Computed values

rutile GeO2 in P4_2/mnm, no. 136, interstitial H adjacent to N on the O site | HSE06 | binding energy (isolated defects minus complex) for Fermi energy at mid-gap: 1.57 eV | binding energy (isolated defects minus complex) for Fermi energy at the conduction band edge: 1.93 eV | binding energy (isolated defects minus complex) for neutral defects: 3.44 eV
ordered Hf0.5Zr0.5O2 in Pc, no. 7, W on the Hf site adjacent to Sr on the Hf site, ordered mixed crystal | PBE0 (remark: some electrons of Sr_Hf–W_Hf(-6) may be the host's own; Sr_Hf–W_Hf(-6) may not be converged; some electrons of W_Hf(-4) may be the host's own) | binding energy (isolated defects minus complex) for (Sr_Hf-W_Hf)⁻⁶ formed from Sr_Hf⁻² + W_Hf⁻⁴: -0.58 eV
zinc-blende GaP in F-43m, O on P's site next to a vacancy of P | r2SCAN (remark: O_P–v_P(-2) can rearrange into a lower defect; O_P–v_P can rearrange into a lower defect; v_P can rearrange into a lower defect) | binding energy (isolated defects minus complex) for (O_P-V_P)⁻² formed from O_P⁻¹ + V_P⁻¹: 0.67 eV
2H-AlN, Mg on the Al site adjacent to Hf on the Al site | HSE06 | binding energy (isolated defects minus complex) for (Hf_Al-Mg_Al)⁺¹ formed from Hf_Al⁺¹ + Mg_Al⁰: 0.17 eV | binding energy (isolated defects minus complex) for (Hf_Al-Mg_Al)⁰ formed from Hf_Al⁺¹ + Mg_Al⁻¹: 0.62 eV | binding energy (isolated defects minus complex) for (Hf_Al-Mg_Al)⁻¹ formed from Hf_Al⁰ + Mg_Al⁻¹: 0.19 eV